Computed values

HSEsol predicts that TiSiC2 in P-4m2 (-2.4% biaxial strain in the (110) plane, other dimensions held) (remark: doubtful: the step to a band edge, which was taken from another method's bands, may not hold here) has a calculated electronic band gap of 1.51 eV.
DD-r2SCANH predicts that Li2Ca2O3 in R-3m has a calculated electronic band gap of 7.57 eV.
HSE06 hybrid DFT gives Li9(CN2)4(N3) in I-4 a calculated electronic band gap of 5.01 eV.
r2SCAN+rVV10 predicts that Cs2LiLaI6 in C2/m has a calculated electronic band gap of 3.52 eV.
r2SCAN+rVV10 gives NaCdSb in P6_3mc a calculated electronic band gap of 0.28 eV.
HSE06 hybrid DFT predicts that RbMn2AlO6 in R-3 has a calculated electronic band gap of 4.17 eV.
HSE06 hybrid DFT gives CsPaSe3 in R-3m a calculated electronic band gap of 1.47 eV.
r2SCAN meta-GGA predicts that Cs2RbNpO5 in P4/mmm has a calculated electronic band gap of 1.31 eV.
HSE06 hybrid DFT gives LaLuSe3 in Pnma a calculated electronic band gap of 0.99 eV.
Experimentally, unstrained Pd (Fm-3m) has a band gap of 0 eV (a metal, no gap). DFT-LDA gives Pd in Fm-3m (+2.4% uniaxial strain along [001], other dimensions held) a calculated electronic band gap of 0.00 eV.
HSE06 hybrid DFT predicts that β-K2Te2 has a calculated electronic band gap of 1.45 eV.
r2SCAN+U gives Na2CoO3 in Fddd a calculated electronic band gap of 1.38 eV.